Ag₂CdSnTe₄ in No. 121 / r2SCAN with spin–orbit coupling (remark: The undoped crystal's own electrons and holes change the coefficient by 10 μV/K or more up to 10¹⁹ per cm³ at 300 K, up to 10¹⁹ at 600 K and up to 10²⁰ at 900 K, and the second set's often at heavier doping and lower temperature too. Those values, of which some even have their sign reversed, hang on the gap, and on giving electrons and holes the same relaxation time. r2SCAN usually makes a gap too narrow. HSE06 gives these bands a gap of 0.38 eV) / intrinsic carrier concentration at 300 K: 5e+17 cm^-3 / intrinsic carrier concentration at 600 K: 4.3e+18 cm^-3 / intrinsic carrier concentration at 900 K: 1.6e+19 cm^-3